Computed values

When K2AgNbO4 (I-4, No. 82) is calculated with r²SCAN, the distance to the next valence band is 0.91 eV.

We ran r2SCAN+rVV10 on Ag2HgSnS4 (I-42m) and found that its distance to the next valence band is 0.00 eV.

When KTlGa2Cl8 (R-3, No. 148) is calculated with r2SCAN+rVV10, the distance to the next valence band is 0.00 eV.

We ran r2SCAN+rVV10 on Ag3Br2Cl3 (Cm) and found that its distance to the next valence band is 0.01 eV.